Computed values

Within DFT-PBE, ZrPtP2Cl2 (P2/m) is found to have a unit cell volume of 126.4 Å³ and a number of atoms in the cell of 6. Within DFT-HSE06, Mg₂MnHgTe₄ (P3m1, no. 156) (remark: not the ground state) is found to have a unit cell volume of 271.5 Å³ and a number of atoms in the cell of 8. A15 Nb3Ge (Pm-3n) was studied in DFT-HSE06, where its unit cell volume (8 atoms) equals 135.0 Å³. Within HSEsol, Cu₂CdSnTeSe₃ (Cm, no. 8) is found to have a unit cell volume (16 atoms) of 403.2 Å³. Cs₂LiInBr₆ (I4/mmm, no. 139) was studied in DFT-PBE, where its unit cell volume equals 681.0 Å³, its number of atoms in the cell equals 20 and its volume per atom equals 34.05 Å³. Within N12, ZrMoWN₃ (Imm2, no. 44) is found to have a unit cell volume (12 atoms) of 131.9 Å³ and a volume per atom of 10.99 Å³. Au2BrI (P-421m) was studied in rVV10, where its unit cell volume (8 atoms) equals 243.6 Å³. Within PET-OMat-S (machine-learned potential), Ba₂CaAs₂ (Cmc2₁, no. 36) is found to have a unit cell volume of 733.7 Å³, a number of formula units Z of 4 and a volume per atom of 36.69 Å³. EuAuSb (P63/mmc) was studied in r²SCAN+D3, where its unit cell volume equals 157.2 Å³ and its number of atoms in the cell equals 6. Within PET-MAD-S 1.6 (machine-learned potential), WMoN₂ (P6̄m2, no. 187) is found to have a unit cell volume of 40.43 Å³ and a number of formula units Z of 1. Sc₂Pt₂Al (Immm, no. 71) was studied in DFT (LDA), where its unit cell volume (10 atoms) equals 174.2 Å³. MgScV₂N (P4/mmm, no. 123) was studied in DFT-r2SCAN, where its unit cell volume equals 71.14 Å³, its number of formula units Z equals 1 and its volume per atom equals 14.23 Å³. Within DFT (LDA), MgMn₃STe₃ (C2, no. 5) is found to have a unit cell volume of 393.6 Å³ and a number of atoms in the cell of 16. WSeS (P3̄m1, no. 164) was studied in vdW-DF3-opt2, where its unit cell volume (6 atoms) equals 114.8 Å³. Ag2LaO4 (I41/a) was studied in DFT-PBE, where its unit cell volume (28 atoms) equals 396.2 Å³. Within DFT-r2SCAN, FeGa₂Ge (P2₁/c, no. 14) is found to have a unit cell volume (16 atoms) of 248.8 Å³. Within HISS+SOC, Hf₂WAl₂Ga (C2/m, no. 12) is found to have a unit cell volume (Z = 2) of 206.1 Å³. Within DFT-r2SCAN, β-Cu2HgI4 (I-42m) is found to have a unit cell volume (14 atoms) of 467.7 Å³. Within HISS, TaAgZnIn (P4mm) is found to have a unit cell volume (4 atoms) of 69.97 Å³ and a volume per atom of 17.49 Å³. Mg₂Zr₂Cd (I4/mmm, no. 139) was studied in DFT-PBEsol, where its unit cell volume (Z = 2) equals 212.6 Å³ and its volume per atom equals 21.26 Å³. Fe2TiO5 (P-1) was studied in r²SCAN+U, where its unit cell volume (16 atoms) equals 168.3 Å³ and its volume per atom equals 10.52 Å³. Within DFT-r2SCAN, Ca4TcN5 (I4) is found to have a unit cell volume (Z = 2) of 276.0 Å³. Within optB88-vdW, demicheleite-(Br) (BiSBr) is found to have a unit cell volume (12 atoms) of 335.9 Å³. NpSb₂ (Cmce, no. 64) was studied in DFT-r2SCAN, where its unit cell volume (24 atoms) equals 691.4 Å³. Within DFT-r2SCAN, Pt5TlSi (P4/mmm) is found to have a unit cell volume of 113.8 Å³, a number of formula units Z of 1 and a volume per atom of 16.25 Å³. Within DFT (LDA), CaFeCoSi₂ (I4̄m2, no. 119) is found to have a unit cell volume of 143.5 Å³ and a number of atoms in the cell of 10. ScAlN₂ (P4/mmm, no. 123) was studied in DFT-PBE, where its unit cell volume equals 40.81 Å³ and its number of formula units Z equals 1. Within r²SCAN+rVV10, BaIn₄ (I4/mmm, no. 139) is found to have a unit cell volume (10 atoms) of 295.8 Å³. Within DFT-PBE, MgCd₂ZnS₃O (Pm, no. 6) is found to have a unit cell volume (8 atoms) of 175.2 Å³. CsCl-type MgSc was studied in DFT-PBEsol, where its unit cell volume (2 atoms) equals 45.22 Å³ and its volume per atom equals 22.61 Å³. Within DFT-r2SCAN, VTaGe₄ (Pmc2₁, no. 26) is found to have a unit cell volume (Z = 2) of 192.3 Å³. Within optB88-vdW, ordered W₀.₅Mo₀.₅Pt₂ (P4/mmm, no. 123) is found to have a unit cell volume of 93.74 Å³ and a number of atoms in the cell of 6.